DFT results

c-BP / DFT (PBEsol) / isotropically averaged linear thermal expansion coefficient (TEC) at 300 K: 2.867 ppm/°C / macroscopic Grüneisen parameter at 300 K: 0.692 / Cp (300 K): 29.36 J/(mol K) / standard entropy at 298.15 K: 19.936 J/(mol K); vs measured: linear thermal expansion coefficient = 2.94 10⁻⁶/K (zincblende), heat capacity = 7.5 cal/(mol K) (zincblende), standard entropy = 26.8 J/(mol K) (zincblende, 298.15 K)
B1 PbTe / PET-OMAD-S (machine-learned potential) / isotropically averaged linear thermal expansion coefficient (TEC) at 300 K: 24.40 ppm/°C / macroscopic Grüneisen parameter at 300 K: 2.427 / Cp (300 K): 52.02 J/(mol K) / standard entropy at 298.15 K: 110.44 J/(mol K); vs measured: linear thermal expansion coefficient = 19.8 10⁻⁶/K (cubic, 300 K), Grüneisen parameter = 2.03 (rocksalt, temperature-independent value, diffraction), heat capacity = 50.6 J/(mol K) (single crystal), standard entropy = 110 J/(mol K) (298 K)